## TiSi2C3 (space group P3m1)
r²SCAN results
remark: doubtful
harmonic mean of the directional hole effective masses: 0.711 m₀

## ordered GeS0.5Se0.5 (space group Pmn21), biaxially strained by -0.8% in the (010) plane
MS2 results
harmonic mean of the directional hole effective masses: 0.325 m₀

## Pb3MgS4 (space group P4/mmm), biaxially strained by +1% in the (001) plane
optB86b-vdW results
harmonic mean of the directional hole effective masses: 0.138 m₀

## C5H5FBrN (space group P21/m), under 3 GPa pressure
LDA results
harmonic mean of the directional hole effective masses: 1.920 m₀